MnHg₃S₂F₆ (space group #164)
functional: r²SCAN+U+rVV10
energy above the hull (EAH): 50 meV/atom
D_calc: 6.54 g cm⁻³
spin-orbit-corrected formation energy per atom: -1.605 eV/atom

Cu₂Ca₃O₄I₂ (space group #139)
functional: r²SCAN+rVV10
energy above the hull (EAH): 0.0 meV/atom
E_coh: 4.67 eV/atom
D_calc: 4.88 g cm⁻³
spin-orbit-corrected formation energy per atom: -2.008 eV/atom

C10H13ClN6O3 (space group P-1)
functional: r²SCAN+rVV10
energy above the hull (EAH): 224 meV/atom
E_coh: 4.70 eV/atom
D_calc: 1.65 g cm⁻³

AlK₂Cl₄F (space group #123)
functional: r²SCAN+rVV10
energy above the hull (EAH): 14 meV/atom
E_coh: 3.91 eV/atom
D_calc: 2.30 g cm⁻³

RbHSO₄ (space group #14)
functional: DFT-r2SCAN
energy above the hull (EAH): 0.0 meV/atom
E_coh: 4.15 eV/atom
D_calc: 2.95 g cm⁻³
experimental value: density 2.9 g/cm³ (monoclinic, 298 K)

Ag₂SrTe₂ (space group #164)
functional: r²SCAN+rVV10
energy above the hull (EAH): 21 meV/atom
E_coh: 3.50 eV/atom
D_calc: 6.43 g cm⁻³
spin-orbit-corrected formation energy per atom: -0.836 eV/atom

MoW₂Se₄S₂ (space group #156)
functional: r²SCAN+rVV10
energy above the hull (EAH): 41 meV/atom
E_coh: 5.14 eV/atom
D_calc: 7.64 g cm⁻³
spin-orbit-corrected formation energy per atom: -0.704 eV/atom

Rb2PbCuF6 (space group I4/m)
functional: DFT-r2SCAN
energy above the hull (EAH): 39 meV/atom
E_coh: 3.86 eV/atom
D_calc: 5.35 g cm⁻³
spin-orbit-corrected formation energy per atom: -2.476 eV/atom

C₁₁H₁₆Cl₄ (space group #4)
functional: r²SCAN+rVV10
energy above the hull (EAH): 109 meV/atom
E_coh: 4.29 eV/atom
D_calc: 1.53 g cm⁻³

ReNa₂F₆ (space group #136)
functional: DFT-r2SCAN
energy above the hull (EAH): 0.0 meV/atom
E_coh: 4.37 eV/atom
D_calc: 4.54 g cm⁻³
spin-orbit-corrected formation energy per atom: -2.703 eV/atom

Np₂BaCs₂O₇ (space group #139)
functional: DFT-r2SCAN
energy above the hull (EAH): 24 meV/atom
E_coh: 5.65 eV/atom
D_calc: 7.23 g cm⁻³
spin-orbit-corrected formation energy per atom: -2.997 eV/atom

WCdBa₂O₆ (space group #12)
functional: DFT-r2SCAN
energy above the hull (EAH): 0.0 meV/atom
E_coh: 5.66 eV/atom
D_calc: 7.58 g cm⁻³
spin-orbit-corrected formation energy per atom: -2.637 eV/atom

beta-VAgO₃ (space group #8)
functional: DFT-r2SCAN
energy above the hull (EAH): 0.0 meV/atom
E_coh: 5.07 eV/atom
D_calc: 5.51 g cm⁻³
experimental value: VAgO3 (orthorhombic): density 5200 kg/m³

Rb3CeHo2S6 (space group C2/m)
functional: r²SCAN+rVV10
remark: 4f levels left out
energy above the hull (EAH): 6 meV/atom
D_calc: 4.61 g cm⁻³
total magnetization excluding the 4f moments of holmium: 1 μB per formula unit

VGaO₃ (space group #11)
functional: r²SCAN+U
energy above the hull (EAH): 114 meV/atom
D_calc: 4.93 g cm⁻³

CuTlCsF₆ (space group #74)
functional: DFT-r2SCAN
energy above the hull (EAH): 12 meV/atom
E_coh: 3.54 eV/atom
D_calc: 5.36 g cm⁻³
spin-orbit-corrected formation energy per atom: -2.195 eV/atom